Computed values

formula  symmetry  theory  wavelength (dip in reflectance) [nm]  reflectance (dip in reflectance) [%]
Mg2PdIn  P63/mmc  r²SCAN  480  55
LaCuIn  P-62m  r²SCAN  730  56
Ba3In4Ge4  Immm  r²SCAN  570  55
InP3  R-3m  r²SCAN  500  42
YScTeSe  R3m  r²SCAN  440  23
LaAuZn2In  I-4m2  r²SCAN  450  36
La2Cu2Si  Cmmm  r²SCAN  620  50
La2ScSi2  P4/mbm  r²SCAN  740  47
Dy3PbC  Pm-3m  r²SCAN  430  37
Mg6AgGa2  C2/m  r²SCAN  630  80
Ca2ZnSi3  Imm2  r²SCAN  540  37
TmAgSi  P-62m  r²SCAN  570  46
La2AuGe3  Fmmm  r²SCAN  480  43
ScZr4As5  Immm  r²SCAN  640  35
Y4SiSe2S  P2/m  r²SCAN  700  23
Pd4Zn2GaSn  P4/mmm  r²SCAN  520  32
Mg2InGa2  P4/mbm  r²SCAN  410  74
AgPt2Se4  Fd-3m  r²SCAN  560  38
Zr2TiAl3  P63/mmc  r²SCAN  580  50
La2Pd2Pb  P4/mbm  r²SCAN  530  43
Sc3NiCu2Zn3  P-62m  r²SCAN  670  52
Sr2Zn6Sn3  P-62m  r²SCAN  660  49
Mg5IrAg4  P4/mmm  r²SCAN  600  68
Ni4AuIn  F-43m  r²SCAN  400  40
HoZnIn  P63/mmc  r²SCAN  510  41
MgPt9In2  P4/mmm  r²SCAN  740  56
Ba2PtGe3  Fmmm  r²SCAN  570  35
HfCo2Ga5  I4/mmm  r²SCAN  440  47
TiTeSe  P2/m  r2SCAN+rVV10  450  33
Ca2Pt3Si  P63/mmc  r²SCAN  390  43
BaPd3As  P4/nmm  r²SCAN  450  37
Mg2RhIn  P4/mmm  r²SCAN  400  53